Simulation summary

- InGa$_{7}$Sb$_{8}$ (space group F$\bar{4}$3m, #216), Sb vacancy ($\mathrm{V_{Sb}}$) diffusion, ion charge: -3, path: the easiest: r2SCAN+rVV10 on a learned potential's paths migration barrier 2.04 eV
- Fe(SeO$_{3}$)F(100) surface (space group P2$_{1}$/c, #14), outermost layer O, subsurface FeO, from the bulk band edges: HSE06 E$_{vac}$ − E$_{CBM}$ 4.7 eV
- Zn$_{3}$In$_{2}$Se$_{6}$ (space group R3, #146): r²SCAN formation energy per atom -0.8 eV per atom
- gallium selenide (0001) [P6$_{3}$/mmc] covered by orthorhombic Pd$_{3}$Te$_{2}$(021): r2SCAN+rVV10 shortest film–substrate distance 2.54 Å
- CsTc$_{3}$Se$_{4}$Br$_{2}$ (space group P2$_{1}$/c, #14): r2SCAN + SOC spin-orbit-induced spin splitting in the valence band 0.00 meV, linear-in-k valence-band spin-splitting parameter 0.00 eV Å, conduction-electron spin splitting 0.00 meV, conduction-band spin-splitting constant α 0.00 eV Å
- SnPt$_{2}$Se$_{6}$ (space group P$\bar{3}$m1, #164), +1.5% biaxial strain in (0001), no Poisson relaxation: r2SCAN+D3(BJ) (remark: without LO-TO splitting) highest Γ-point phonon frequency 254 1/cm
- LaNiBi (space group F$\bar{4}$3m, #216), sheared by +3.6% between the [001] and [110] axes: HSE06 calculated band gap 0.5 eV
- Al2Ge2O7 (space group P21/c): r²SCAN calculated band gap 4.3 eV
- RaS (space group Cmcm, #63): HSE06+D3 formation energy per atom -2.2 eV per atom
- 10H-ZnS, Cu substitutional on Zn, Wyckoff position 2b at (1/3, 2/3, 0.4): r2SCAN with HSE06 band edges zero-phonon line for electron capture in charge state 0 2.19 eV, d$_{FC}$ (electron capture, initial charge state 0) 0.23 eV, mean phonon energy of the q → q − 1 electron-capture transition with q = 0 34 meV, lower bound on the HR factor for electron capture at charge 0 6.7, classical ΔE$_{b}$ for nonradiative electron capture at charge 0 4.16 eV, luminescence band maximum for radiative capture of an electron by the defect with charge 0 1.96 eV
- EuMn$_{2}$As$_{2}$ (space group P$\bar{3}$m1, #164): r²SCAN absorption cross section per unit volume of a small sphere in water from 400 to 700 nm 9.2 μm²/μm³, absorption cross section per unit volume of a small sphere in water from 700 to 1350 nm 2.6 μm²/μm³
- Na2Be2AsP (space group Imma): AM05 (remark: doubtful) electron band mass 0.50 m_e
- Hf$_{3}$ZrO$_{8}$ (space group I$\bar{4}$2m, #121), negative charge carriers (e⁻): r2SCAN + SOC S at carrier concentration 1e+18 cm⁻³ and T = 600 K -724 μV K⁻¹, S at carrier concentration 1e+19 cm⁻³ and T = 600 K -526 μV K⁻¹, S at carrier concentration 1e+20 cm⁻³ and T = 600 K -332 μV K⁻¹, S at carrier concentration 1e+21 cm⁻³ and T = 600 K -153 μV K⁻¹
- Er(ClO$_{4}$)$_{3}$·H$_{2}$O (space group P$\bar{1}$, #2): r²SCAN ratio of bulk modulus to shear modulus 1.94, longitudinal wave speed c$_{L}$ 3.45 km s⁻¹, shear-wave speed c$_{s}$ 1.91 km s⁻¹, mean acoustic wave velocity 2.13 km s⁻¹, θ$_{D}$ 273 K, minimum lattice contribution to the thermal conductivity 0.75 W/(m K)
- Ta$_{5}$Nb$_{4}$Pt (space group P4/mmm, #123): r²SCAN shear modulus μ 51.2 GPa, Young's modulus (Y) 142 GPa, transverse contraction ratio 0.38, mass per unit volume 13.8 g/cm^3, hydrostatic bulk modulus 202 GPa, universal elastic anisotropy index 0.10
- WMoS$_{3}$Te (space group P3m1, #156): optPBE-vdW volume 21 Å^3/atom
- FeNiSi$_{4}$(112) surface (space group P4/mmm, #123), ISPIN = 1: r²SCAN surface energy 1.8 J/m^2
- C6H5Cl2NaO4S (space group P21/c), Cl vacancy, site 4e at 0.42 0.69 0.92: r2SCAN+rVV10 with HSE06 band edges (remark: further charges may be stable) number of unpaired spins in charge state 0 1, number of unpaired spins in charge state -1 0.00
- Mg6Pd2Sn (space group Immm): r²SCAN absorption cross section per unit volume of a small sphere in water from 400 to 700 nm 16 μm²/μm³, absorption cross section per unit volume of a small sphere in water from 700 to 1350 nm 3.1 μm²/μm³
- Ni$_{3}$PdAl$_{4}$ (space group P4/mmm, #123): r²SCAN ε′(633 nm) -0.42, ε″(633 nm) 5.4
- K2NiF4-type K$_{2}$FeF$_{4}$: r2SCAN+U specific heat at constant volume at 298 K 0.757 kJ/(kg K)
- Y$_{4}$AlN$_{3}$ (space group P6$_{3}$/mmc, #194): r²SCAN bulk modulus K 120 GPa
- SrSiP2 (space group C2/c): r²SCAN (remark: has imaginary modes) most negative phonon frequency -27 1/cm, max. phonon frequency 519 1/cm, highest zone-center longitudinal optical phonon frequency 519 1/cm
- Ag7PS6 (space group P213), interstitial S: r2SCAN with HSE06 band edges (remark: further charges may be stable) zero-phonon line for electron capture in charge state +1 1.14 eV, d$_{FC}$ (electron capture, initial charge state +1) 0.43 eV, mean phonon energy of the q → q − 1 electron-capture transition with q = +1 15 meV, classical ΔE$_{b}$ for nonradiative electron capture at charge +1 0.29 eV, luminescence band maximum for radiative capture of an electron by the defect with charge +1 0.70 eV, PL FWHM (300 K, electron capture, initial charge +1) 0.36 eV
- CaHg$_{2}$CdF$_{8}$ (space group I$\bar{4}$m2, #119): r²SCAN electric field gradient V$_{zz}$ at Ca -0.189 ×10²¹ V/m², asymmetry parameter of the electric field gradient at Ca 0.00, Ca quadrupolar coupling constant C$_{Q}$ (absolute value) 0.186 MHz, Ca NQR frequency ν$_{NQR}$ (highest line) 0.040 MHz, electric field gradient V$_{zz}$ at Cd -0.25 ×10²¹ V/m², asymmetry parameter of the electric field gradient at Cd 0.00
- germanium(110) contacted by lead: r2SCAN with HSE06 band edges n-type Schottky barrier height 0.69 eV, p-type Schottky barrier height -0.04 eV; vs expt.: Pb on Ge: Schottky barrier for electrons 0.38 eV (300 K, n-type, highest reported value)
- LaMg$_{2}$Cu$_{2}$ (space group C2/m, #12): r²SCAN spectral width of the hyperbolic regime 0.00 eV, mean ε2 over 800–2500 nm (interband only, no Drude term) 41
- Zr2Si (space group P-62m): r²SCAN wavelength of the dip in reflectivity 470 nm, reflectance R(λ$_{dip}$) 37 %
- trigonal InSiTe$_{3}$(0001) covered by orthorhombic dimolybdenum carbide (101): r2SCAN+rVV10 shortest film–substrate distance 2.46 Å, interface dipole potential step ΔV -0.60 eV
- Hf$_{5}$Al$_{3}$N (space group P6$_{3}$/mcm, #193): r²SCAN mass per unit volume 10.33 g/cm^3, formation energy with respect to competing phases 50 meV/atom, cohesive energy (E$_{coh}$) 6.01 eV per atom, electronic DOS g(E$_{F}$) 0.56 per eV per atom
- NiGaAlO$_{4}$ (space group P4$_{1}$22, #91): r2SCAN+U+rVV10 maximum local magnetic moment 1.68 μ_B, magnetic polarization J 0.00 T, lowest energy among non-FM spin configurations, referenced to FM -3 meV per magnetic atom
- CoBiS$_{3}$ (space group C2/m, #12): HSE06 calculated E$_{g}$^dir 1.459 eV